* Al<sub>2</sub>NP [No. 26]: PBEsol on HSE06 bands+SOC direction-averaged μ<sub>e</sub> at 300 K 797.1 cm²/Vs, electron mobility parallel to the applied stress at 300 K 737.9 cm²/Vs, mean electron mobility transverse to the applied stress at 300 K 826.7 cm²/Vs, Tr(μ<sub>h</sub>)/3 at T = 300 K 116.4 cm²/Vs, hole mobility along the stress direction at 300 K 13.32 cm²/Vs, average hole mobility perpendicular to the stress at 300 K 168.0 cm²/Vs
* AlGaAs<sub>2</sub> (001) (P-4m2) [zincblende (100)] with a PrMg<sub>2</sub> (100) (Fd-3m) overlayer: r2SCAN+rVV10 with HSE06 band edges (remark: this method failed a lab check: a barrier's change between two metals on one substrate; 4f levels left out) barrier height Φ<sub>Bn</sub> 0.83 eV, barrier height Φ<sub>Bp</sub> 0.92 eV
* CaLaSn<sub>6</sub> [No. 123]: r2SCAN meta-GGA intraband plasma frequency 6.18 eV, root-mean-square Fermi velocity 9.21 ×10⁵ m/s, bulk resistivity × electron mean free path 12.7 ×10⁻¹⁶ Ω m², lowest Drude plasma frequency 5.99 eV, largest principal value of ω<sub>p</sub> 6.56 eV, ρλ product along the best axis 11.4 ×10⁻¹⁶ Ω m²
* Cs2AgSbCl6 double perovskite [Fm-3m]: LAK formation energy from the elements -1.63 eV atom⁻¹
* 33R-SiC [R3m], +1% biaxial strain in the (11-20) plane: DD-r2SCANH computed direct gap E<sub>g</sub>,dir 4.348 eV; vs experimental value: unstrained SiC (3C, F-43m): smallest direct gap 6.0 eV (298 K)
* alpha-disodium carbonate: r2SCAN+rVV10 crystallographic density D<sub>x</sub> 2.48 g/cm3, E<sub>compound</sub> − E<sub>competing</sub> phases 30 meV/atom, cohesive energy of the solid 4.97 eV atom⁻¹; vs experimental value: Na2CO3 (C2/m): density 2.53 g/cm³ (293 to 298 K), cohesive energy 2809.5 kJ/mol, or 4.8531 eV per atom (298 K)
* BMn<sub>3</sub> [No. 121]: DFT (PBEsol) mean atomic volume 9.0 Å3/atom
* AsBaZn [No. 12]: r2SCAN+rVV10 absolute value of the nuclear quadrupole coupling constant of zinc 40.6 MHz, highest-frequency Zn NQR line 12.2 MHz, zz component of the As electric-field-gradient tensor in its principal axis system 7.38 ×10²¹ V/m², EFG asymmetry (As) 0.16, absolute value of the nuclear quadrupole coupling constant of arsenic 55.5 MHz, highest-frequency As NQR line 27.9 MHz
* AlHfScZn [No. 99]: r2SCAN meta-GGA slope of ln(magnetic moment) vs. ln(volume) 4.05, bulk modulus (K) 99.9 GPa
* Al<sub>8</sub>AsP<sub>7</sub> [No. 160]: r2SCAN meta-GGA formation energy from the elements -0.73 eV atom⁻¹
* Cs<sub>2</sub>CuI<sub>6</sub>Sc [No. 225]: r2SCAN+rVV10 electron effective mass m* 0.63 mₑ
* C<sub>6</sub>Cl<sub>2</sub>N<sub>2</sub>S<sub>2</sub>Se<sub>2</sub> [No. 14]: r2SCAN+rVV10 first-neighbor distance r(C–N) 1.31 Å, closest C–C contact distance 1.37 Å, first-neighbor distance r(C–Cl) 1.72 Å, first-neighbor distance r(C–S) 1.73 Å, first-neighbor distance r(N–Se) 1.81 Å
* ZnSe (110) (F-43m) on a RbBr (110) (Fm-3m) substrate: r2SCAN+rVV10 work per unit area to separate the interface into two free surfaces 0.258 J/m2, shortest film–substrate distance 2.55 Å, interfacial dipole energy 1.56 eV
* CaO<sub>5</sub>Sr<sub>4</sub> [No. 87]: r2SCAN meta-GGA energy above hull (E<sub>hull</sub>) 20 meV/atom, cohesive energy of the solid 5.35 eV atom⁻¹, crystallographic density D<sub>x</sub> 4.73 g/cm3
* Ga<sub>2</sub>Ni<sub>5</sub>Ti [No. 139]: r2SCAN meta-GGA Im ε<sub>inter</sub> at ħω = 3 eV 15, Im ε<sub>inter</sub> at ħω = 5 eV 9.9
* RaSr3Co4O12 [P1]: r2SCAN+U magnetic moment 0.00 Bohr magnetons per atom
* Ba<sub>2</sub>O<sub>6</sub>SbTa [No. 148], pressure: 6 GPa: rev-vdW-DF2 electron effective mass m* 0.49 mₑ
* TiS<sub>3</sub> (001) (P2<sub>1</sub>/m) with a Lu<sub>2</sub>O<sub>3</sub> (100) (Ia-3) overlayer: r2SCAN+rVV10 with HSE06 band edges VBO (Lu<sub>2</sub>O<sub>3</sub> − TiS<sub>3</sub>) -0.81 eV, CBO (Lu<sub>2</sub>O<sub>3</sub> − TiS<sub>3</sub>) 3.82 eV
* CoNiTa<sub>4</sub> [No. 22]: DFT (PBEsol) electronic DOS in a window of about ±0.4 eV centered on the Fermi energy 0.898 states/eV per atom, relative energy vs. Cmme ordering -2.388 meV/atom
* CoN<sub>2</sub>Sr<sub>2</sub> [No. 139]: r2SCAN meta-GGA average phonon frequency of the Sr atoms 133 1/cm, average phonon frequency of the Co atoms 202 1/cm, average phonon frequency of the N atoms 400 1/cm
* NiGaCr4Se8 [F-43m]: r2SCAN meta-GGA number of 3d electrons per nickel atom in filled states 8.7, centroid of the occupied Ni 3d PDOS (E<sub>VBM</sub> = 0) -1.62 eV, number of 4s electrons per gallium atom in filled states 1.1, centroid of the occupied Ga 4s PDOS (E<sub>VBM</sub> = 0) -8.11 eV, number of 4p electrons per gallium atom in filled states 1.7, number of 3d electrons per chromium atom in filled states 4.7
* Al<sub>3</sub>Sc<sub>4</sub>Sn [No. 25]: r2SCAN meta-GGA density of states at the Fermi energy including spin-orbit interaction 0.82 per eV per atom
* Co(IO<sub>3</sub>)<sub>2</sub>·4H<sub>2</sub>O [No. 14]: r2SCAN+rVV10 energy above hull (E<sub>hull</sub>) 10 meV/atom, cohesive energy of the solid 3.48 eV atom⁻¹, crystallographic density D<sub>x</sub> 3.71 g/cm3, formation energy E<sub>f</sub> calculated with spin–orbit coupling (SOC) -0.854 eV atom⁻¹; vs experimental value: density 3.46 g/cm³; Co(IO3)2(H2O)4 (phase not stated): formation enthalpy -1682 kJ/mol (298 K)
* AgAsO<sub>6</sub>Te [No. 163], for T = 300 K: r2SCAN meta-GGA cubic-to-harmonic force ratio in percent at classical thermal displacements 12, four-phonon percentage of the total scattering rate of heat-carrying phonons 13, percentage of κ<sub>lat</sub> carried by phonon coherences 5